First-principles data

| formula | space group | functional | result |
|---|---|---|---|
| PtRhCa | #74 | r2SCAN | lightness in the CIE L*a*b* color space 84; a* 2; b* value 4; C*ab 4 |
| VAg3Se3S | #160 | r2SCAN+rVV10 and r2SCAN | C11 33.2 GPa; C12 16.6 GPa; C13 22.5 GPa; C33 35.7 GPa; C44 12.8 GPa; C14 5.6 GPa |